DFT results

Compound; Space group; System; Method; Maximum PF/τ at 600 K [×10¹⁰ W/(m K² s)]; Maximum PF/τ at 900 K [×10¹⁰ W/(m K² s)]
Ti7Sn3O20; Cmmm; holes; HSE06 with spin–orbit coupling; 13; 22